We ran DFT (r2SCAN) on MgIn8Ga6 (R-3) and found that its E_coh per atom is 2.48 eV atom⁻¹, its DOS at E_F is 0.41 per eV per atom, its γ_bare is 14.5 mJ/(mol K²) and its D_calc is 6.25 g/cm3.
When Ca2In17 (R-3m) is calculated with DFT (r2SCAN), the E_coh per atom is 2.52 eV atom⁻¹, the DOS at E_F is 0.38 per eV per atom, the γ_bare is 17.1 mJ/(mol K²) and the D_calc is 6.57 g/cm3.
We ran r2SCAN+rVV10 on pilsenite (Bi4Te3) and found that its E_coh per atom is 2.73 eV atom⁻¹, its DOS at E_F is 0.02 per eV per atom, its γ_bare is 0.35 mJ/(mol K²), its D_calc is 8.35 g/cm3 and its ΔH_f (incl. SOC) is -0.157 eV atom⁻¹. Experimentally, Bi4Te3 (R-3m) has a density of 8.45 g/cm³ (pilsenite).
We ran DFT (r2SCAN) on TiCo4Zn3 (I4/mmm) and found that its E_coh per atom is 3.59 eV atom⁻¹, its DOS at E_F is 0.49 per eV per atom, its γ_bare is 9.28 mJ/(mol K²) and its D_calc is 8.23 g/cm3.
When Ta2NbMn9 (P1) is calculated with DFT (r2SCAN), the E_coh per atom is 4.29 eV atom⁻¹, the DOS at E_F is 0.77 per eV per atom, the γ_bare is 21.7 mJ/(mol K²), the D_calc is 9.34 g/cm3 and the ΔH_f (incl. SOC) is -0.010 eV atom⁻¹.
We ran DFT (r2SCAN) on PuOTe (P4/nmm) and found that its E_coh per atom is 5.20 eV atom⁻¹, its DOS at E_F is 0.20 per eV per atom, its γ_bare is 1.41 mJ/(mol K²), its D_calc is 10.55 g/cm3 and its ΔH_f (incl. SOC) is -2.428 eV atom⁻¹.
We ran DFT (r2SCAN) on YbNiGa2 (Cmcm) and found that its E_coh per atom is 3.69 eV atom⁻¹, its DOS at E_F is 0.90 per eV per atom, its γ_bare is 8.52 mJ/(mol K²), its D_calc is 8.99 g/cm3 and its ΔH_f (incl. SOC) is -0.617 eV atom⁻¹.
We ran DFT (r2SCAN) on TiNbMn2 (Fm-3m) and found that its E_coh per atom is 4.46 eV atom⁻¹, its DOS at E_F is 0.48 per eV per atom, its γ_bare is 4.52 mJ/(mol K²) and its D_calc is 7.60 g/cm3.
We ran DFT (r2SCAN) on In13Sn3 (Amm2) and found that its E_coh per atom is 2.52 eV atom⁻¹, its DOS at E_F is 0.45 per eV per atom, its γ_bare is 17.0 mJ/(mol K²), its D_calc is 7.17 g/cm3 and its ΔH_f (incl. SOC) is 0.036 eV atom⁻¹.
We ran DFT (r2SCAN) on Ti3Mn2Pt (P4/mmm) and found that its E_coh per atom is 4.83 eV atom⁻¹, its DOS at E_F is 0.27 per eV per atom, its γ_bare is 3.78 mJ/(mol K²), its D_calc is 8.97 g/cm3 and its ΔH_f (incl. SOC) is -0.460 eV atom⁻¹.
When Hg2SnS (P21/m) is calculated with r2SCAN+rVV10, the E_coh per atom is 2.22 eV atom⁻¹, the DOS at E_F is 0.13 per eV per atom, the γ_bare is 1.16 mJ/(mol K²), the D_calc is 8.99 g/cm3 and the ΔH_f (incl. SOC) is -0.203 eV atom⁻¹.
We ran DFT (r2SCAN) on Mg3In13 (P4/mmm) and found that its E_coh per atom is 2.32 eV atom⁻¹, its DOS at E_F is 0.38 per eV per atom, its γ_bare is 14.2 mJ/(mol K²) and its D_calc is 6.55 g/cm3.
When Ti5Mn4Pt (P4/mmm) is calculated with DFT (r2SCAN), the E_coh per atom is 4.53 eV atom⁻¹, the DOS at E_F is 0.48 per eV per atom, the γ_bare is 11.4 mJ/(mol K²), the D_calc is 7.82 g/cm3 and the ΔH_f (incl. SOC) is -0.325 eV atom⁻¹.
When In2Al (C2/c) is calculated with DFT (r2SCAN), the E_coh per atom is 2.71 eV atom⁻¹, the DOS at E_F is 0.41 per eV per atom, the γ_bare is 2.88 mJ/(mol K²) and the D_calc is 6.08 g/cm3.
When Ti2Mn3Fe (P63/mmc) is calculated with DFT (r2SCAN), the E_coh per atom is 4.05 eV atom⁻¹, the DOS at E_F is 0.70 per eV per atom, the γ_bare is 9.90 mJ/(mol K²) and the D_calc is 6.65 g/cm3.
We ran DFT (r2SCAN) on Ba8Al (I4/mmm) and found that its E_coh per atom is 2.21 eV atom⁻¹, its DOS at E_F is 0.97 per eV per atom, its γ_bare is 20.52 mJ/(mol K²) and its D_calc is 3.56 g/cm3.
We ran DFT (r2SCAN) on Ti6Mn5Pt (Immm) and found that its E_coh per atom is 4.47 eV atom⁻¹, its DOS at E_F is 0.58 per eV per atom, its γ_bare is 16.4 mJ/(mol K²), its D_calc is 7.62 g/cm3 and its ΔH_f (incl. SOC) is -0.310 eV atom⁻¹.
When CePu2I6 (C2/m) is calculated with r2SCAN+rVV10, the E_coh per atom is 3.69 eV atom⁻¹, the DOS at E_F is 0.80 per eV per atom, the γ_bare is 17.01 mJ/(mol K²), the D_calc is 6.47 g/cm3 and the ΔH_f (incl. SOC) is -1.357 eV atom⁻¹.
We ran DFT (r2SCAN) on La3Zn2Si2 (C2/m) and found that its E_coh per atom is 4.06 eV atom⁻¹, its DOS at E_F is 0.65 per eV per atom, its γ_bare is 10.64 mJ/(mol K²) and its D_calc is 5.90 g/cm3.
When V8Al7 (P42/mnm) is calculated with DFT (r2SCAN), the E_coh per atom is 4.40 eV atom⁻¹, the DOS at E_F is 0.70 per eV per atom, the γ_bare is 24.8 mJ/(mol K²) and the D_calc is 4.60 g/cm3.
When Mn2RuIr (P4/mmm) is calculated with DFT (r2SCAN), the E_coh per atom is 5.27 eV atom⁻¹, the DOS at E_F is 0.70 per eV per atom, the γ_bare is 6.64 mJ/(mol K²), the D_calc is 12.46 g/cm3 and the ΔH_f (incl. SOC) is -0.303 eV atom⁻¹.
When SnP2 (Pa-3) is calculated with DFT (r2SCAN), the E_coh per atom is 3.38 eV atom⁻¹, the DOS at E_F is 0.19 per eV per atom, the γ_bare is 1.35 mJ/(mol K²), the D_calc is 4.75 g/cm3 and the ΔH_f (incl. SOC) is -0.034 eV atom⁻¹.
We ran DFT (r2SCAN) on VW2Al (P42/mmc) and found that its E_coh per atom is 6.19 eV atom⁻¹, its DOS at E_F is 0.39 per eV per atom, its γ_bare is 3.68 mJ/(mol K²), its D_calc is 12.45 g/cm3 and its ΔH_f (incl. SOC) is -0.130 eV atom⁻¹.
When ZrNbMn4 (C2/m) is calculated with DFT (r2SCAN), the E_coh per atom is 4.27 eV atom⁻¹, the DOS at E_F is 0.75 per eV per atom, the γ_bare is 10.62 mJ/(mol K²) and the D_calc is 7.16 g/cm3.
We ran DFT (r2SCAN) on In12Sn3Sb (P4/mmm) and found that its E_coh per atom is 2.51 eV atom⁻¹, its DOS at E_F is 0.45 per eV per atom, its γ_bare is 17.0 mJ/(mol K²), its D_calc is 7.16 g/cm3 and its ΔH_f (incl. SOC) is 0.057 eV atom⁻¹.
When ScHfAu2Ga2 (P-6m2) is calculated with DFT (r2SCAN), the E_coh per atom is 4.49 eV atom⁻¹, the DOS at E_F is 0.66 per eV per atom, the γ_bare is 9.36 mJ/(mol K²), the D_calc is 11.47 g/cm3 and the ΔH_f (incl. SOC) is -0.705 eV atom⁻¹.
We ran r2SCAN+rVV10 on K2UPuS4 (P2/m) and found that its E_coh per atom is 4.86 eV atom⁻¹, its DOS at E_F is 0.33 per eV per atom, its γ_bare is 6.16 mJ/(mol K²), its D_calc is 5.33 g/cm3 and its ΔH_f (incl. SOC) is -1.857 eV atom⁻¹.
We ran DFT (r2SCAN) on ZrTiMn4 (C2/m) and found that its E_coh per atom is 4.02 eV atom⁻¹, its DOS at E_F is 0.52 per eV per atom, its γ_bare is 7.38 mJ/(mol K²) and its D_calc is 6.43 g/cm3.
When Sr3Ce2UAs6 (C2/m) is calculated with r2SCAN+rVV10, the E_coh per atom is 4.69 eV atom⁻¹, the DOS at E_F is 0.90 per eV per atom, the γ_bare is 25.6 mJ/(mol K²), the D_calc is 6.01 g/cm3 and the ΔH_f (incl. SOC) is -1.463 eV atom⁻¹.
When In6Sn5 (C2/m) is calculated with DFT (r2SCAN), the E_coh per atom is 2.72 eV atom⁻¹, the DOS at E_F is 0.45 per eV per atom, the γ_bare is 11.7 mJ/(mol K²), the D_calc is 7.02 g/cm3 and the ΔH_f (incl. SOC) is 0.073 eV atom⁻¹.
When In3GaSn (P21/m) is calculated with DFT (r2SCAN), the E_coh per atom is 2.58 eV atom⁻¹, the DOS at E_F is 0.38 per eV per atom, the γ_bare is 4.55 mJ/(mol K²), the D_calc is 6.97 g/cm3 and the ΔH_f (incl. SOC) is 0.076 eV atom⁻¹.
We ran DFT (r2SCAN) on V4W2Al3 (P-1) and found that its E_coh per atom is 5.21 eV atom⁻¹, its DOS at E_F is 0.54 per eV per atom, its γ_bare is 11.43 mJ/(mol K²), its D_calc is 8.32 g/cm3 and its ΔH_f (incl. SOC) is -0.159 eV atom⁻¹.